Computed values

monoclinic lanthanum gold oxide (La₃Au₂O) (#15) by r²SCAN => product of resistivity and electron mean free path along the least favourable axis 32.6 ×10⁻¹⁶ Ω m²
orthorhombic BF₈Sb (#63) by G0W0 from r2SCAN => calculated Eg (G0W0) 10.07 eV
LaZn3As3 (Pnma), Al on Zn's site, site 4c at 0.05 0.25 0.77, in the growth that favours it most by r2SCAN with HSE06 band edges (remark: further charges may be stable) => E_form (EF at midgap) 0.22 eV
monoclinic Ta-Nb-Rh compound Ta₅Nb₅Rh₂ (#12) by r²SCAN => 450 nm reflectance 57 %, 550 nm reflectance 63 %, 633 nm reflectance 67 %, 650 nm reflectance 68 %
tetragonal hafnium zirconium tantalum germanide (HfZrTa₂Ge₂) (#107) by PET-MAD-S 1.6 (machine-learned potential) => ΔHf -0.66 eV atom⁻¹
monoclinic Sc-Hf-Mn compound ScHf₃Mn₈ (#8) by r²SCAN => elastic constant C11 167 GPa, elastic constant C12 25.7 GPa, elastic constant C13 21.6 GPa, elastic constant C22 225 GPa, elastic constant C23 19.6 GPa, elastic constant C33 188 GPa
orthorhombic barium iridium oxide (Ba₂IrO₅) (#62) by r²SCAN => spin-spiral energy gain over the lowest collinear state 0.0 meV per magnetic atom, deviation from collinearity of the nearest mutually rotated spins in the spin spiral 0.00 deg, spin rotation per unit length along the spiral propagation direction 0 ° per nm
amorphous Zn₀.₄₉Mg₀.₂₆Al₀.₁₈Ga₀.₀₇Ox by r2SCAN+rVV10 (remark: a learned potential made the glass; this method failed its lab check; its conductivities tend to be low) => 600 K thermal conductivity by the Allen-Feldman (AF) method 1.04 W/m-K
monoclinic lanthanum osmium oxide (La₅Os₂O₁₂) (#12) by r²SCAN => magnetization M 0.00 μ_B/atom
MnRhPdZn (F-43m) by r²SCAN => N(EF) 0.26 per eV per atom
monoclinic sodium zirconium tin selenide (Na₂ZrSn₃Se₆) (#12) by r2SCAN+rVV10 => mean Na Bader volume 9.5 Å^3, mean Zr Bader volume 14.1 Å^3, mean Sn Bader volume 23.7 Å^3, mean Se Bader volume 33.8 Å^3
cubic tantalum gallium nitride (Ta₃Ga₂N) (#213) by r²SCAN => volume per atom 14.2 A^3/atom